First-principles data

| formula | space group | theory | result |
|---|---|---|---|
| thallium indium aluminum fluoride Tl2InAlF6 | R-3 | HSE06 | calculated least direct gap 4.04 eV; calculated band gap with spin-orbit coupling 3.44 eV; calculated least direct gap with spin-orbit coupling 3.87 eV |
| YMnGaO5 | Pbam | HSE06 | calculated least direct gap 3.48 eV |